r²SCAN+SOC predicts that hexagonal WN2 (space group P-6m2) (-2.4% equibiaxial strain in (10-10)) has a strain energy of 31.25 meV per atom and a mean in-plane stress (negative in compression) of -23.02 GPa.
r²SCAN+rVV10 predicts that tetragonal BaPbO3 (space group I4/mcm) (+1% equibiaxial strain in (100)) has a strain energy of 2.052 meV per atom and a mean in-plane stress (negative in compression) of 2.072 GPa.
r²SCAN predicts that Pb2ScBiO6 (space group R-3) (+0.75% uniaxial strain along [0001]) has a strain energy of 0.203 meV per atom and a σ_uniaxial (tensile > 0) of 1.007 GPa.
PBEsol+D3(BJ) gives tetragonal Cu2HgSiSe4 (space group I-42m) (-4.5% equibiaxial strain in (001)) a strain energy of 20.98 meV per atom and a mean in-plane stress (negative in compression) of -3.577 GPa.